VF4 (space group C2/c) by r2SCAN+U+rVV10 → largest atomic moment 0.75 μB, magnetisation 0.00 T, lead of parallel spins over the best other order -9 meV per magnetic atom
V3MoO6 (space group R-3) by r2SCAN+U → largest atomic moment 1.63 μB, magnetisation 0.00 T, lead of parallel spins over the best other order -99 meV per magnetic atom
Ba2FeCu3As4 (space group P4_2/mcm) by r²SCAN → largest atomic moment 3.00 μB, magnetisation 0.19 T, size of the spin polarisation at Fermi level 47 %, lead of parallel spins over the best other order 31 meV per magnetic atom
Fe6AlSi (space group Fm-3m) by r²SCAN → largest atomic moment 2.61 μB, magnetisation 1.81 T, size of the spin polarisation at Fermi level 29 %, lead of parallel spins over the best other order 140 meV per magnetic atom [experiment: Fe3Al0.5Si0.5 (alloy, Fm-3m): saturation moment per atom 1.18 μB (spontaneous magnetisation at 300 K, vibrating sample magnetometer)]
FeRh4Al5 (space group P4/mmm) by r²SCAN (remark: the magnetic order is undecided) → largest atomic moment 0.40 μB, magnetisation 0.00 T, size of the spin polarisation at Fermi level 0.00 %, lead of parallel spins over the best other order 0.0 meV per magnetic atom
Li4Al3Cr3Sb2O16 (space group Cm) by r2SCAN+U → largest atomic moment 2.42 μB, magnetisation 0.00 T, lead of parallel spins over the best other order -18 meV per magnetic atom
La2FeRhTe6 (space group P2/c) by r2SCAN+rVV10 → largest atomic moment 3.16 μB, magnetisation 0.00 T, size of the spin polarisation at Fermi level 0.00 %, lead of parallel spins over the best other order -63 meV per magnetic atom
Ni2VTe3 (space group P6_3/mmc) by r²SCAN (remark: the magnetic order is undecided) → largest atomic moment 2.35 μB, magnetisation 0.00 T, size of the spin polarisation at Fermi level 0.00 %, lead of parallel spins over the best other order -2 meV per magnetic atom
Ni5Zn (space group P-62m) by r²SCAN → largest atomic moment 0.64 μB, magnetisation 0.47 T, size of the spin polarisation at Fermi level 72 %, lead of parallel spins over the best other order 19 meV per magnetic atom
CoMnO2 (space group R-3m) by r2SCAN+U → largest atomic moment 4.22 μB, magnetisation 0.00 T
Ru7Nb3O20 (space group Pmmn) by r²SCAN (remark: the magnetic order is undecided) → largest atomic moment 0.81 μB, magnetisation 0.00 T, size of the spin polarisation at Fermi level 0.00 %
Ga3VO6 (space group P-1) by r2SCAN+U → largest atomic moment 1.50 μB, magnetisation 0.00 T, lead of parallel spins over the best other order -18 meV per magnetic atom
CuIn8Ga7Al16O48 (space group P2) by HSE06 (remark: the magnetic order is undecided) → largest atomic moment 0.98 μB, magnetisation 0.03 T
CaTa2Ni4 (space group P4/mmm) by r²SCAN (remark: the magnetic order is undecided) → largest atomic moment 0.17 μB, size of the spin polarisation at Fermi level 2 %
BaU2O6 (space group Fm-3m) by r2SCAN+U → largest atomic moment 0.93 μB, magnetisation 0.00 T, lead of parallel spins over the best other order -15.7 meV per magnetic atom
Co3O2(TeO3) (space group P-1) by r2SCAN+U+rVV10 → largest atomic moment 2.57 μB, magnetisation 0.16 T, lead of parallel spins over the best other order -28 meV per magnetic atom